Computed values

tetragonal intermetallic Hf₂PtPd (P4/mmm, #123); r2SCAN; unit cell volume (4 atoms) 72.52 Å³
rhombohedral BaSeS₃ (R3m, #160); r2SCAN; volume of the unit cell (hexagonal axes, 15 atoms) 406.8 Å³; volume per atom 27.12 Å³
trigonal NbMoSi₂ (niobium molybdenum silicide) (P3m1, #156); r2SCAN; cell volume 124.3 Å³; number of formula units Z 2
Mo12PtGe3 (Pmmm); r2SCAN; unit cell volume (Z = 1) 242.4 Å³
trigonal Ga₂NAs (P3m1, #156); PBEsol; volume of the unit cell 66.54 Å³; number of atoms in the cell 4; volume per atom 16.63 Å³
cubic Cs₂SrZnBr₆ (cesium strontium zinc bromide) (Fm3̄m, #225); MACE-MPA-0 (machine-learned potential); unit cell volume (Z = 4) 1480 Å³
hexagonal tantalum diboride; r2SCAN; volume of the conventional unit cell 27.42 Å³; number of formula units Z 1
orthorhombic Ag₂In₄BiSbS₄ (C222, #21); HSE06; conventional cell volume 684.5 Å³; number of formula units Z 2; volume per atom 28.52 Å³